First-principles data

DFT (r2SCAN) gives Hf9ZnSn2 [P4/mmm] a unit cell volume of 250.9 Å³ and a number of formula units Z of 1. DFT (PBEsol) gives L12 FePd3 a cell volume (4 atoms) of 56.02 Å³. PET-OMat-S (machine-learned potential) predicts that WMoO5 [Amm2] has a unit cell volume of 197.1 Å³ and a number of atoms in the cell of 14. HSE12 gives rhombohedral elemental bismuth [R-3m] a cell volume V (hexagonal axes) of 216.2 Å³, a number of atoms in the cell of 6 and a volume per atom of 36.03 Å³. PET-MAD-S 1.6 (machine-learned potential) gives Ga2SbTeSe3 [Cm] a unit cell volume (14 atoms) of 400.8 Å³. PET-OMat-S (machine-learned potential) predicts that ZrCr3N4 [Cmmm] (remark: not the ground state) has a volume of the unit cell (Z = 2) of 157.0 Å³. DFT (r2SCAN) gives Sr2CuO3 (distrontium copper trioxide) [Immm] a unit cell volume (12 atoms) of 174.6 Å³. DFT (r2SCAN) gives Ag2PbS3 [P2_1/c] a cell volume V (24 atoms) of 620.6 Å³ and a volume per atom of 25.86 Å³.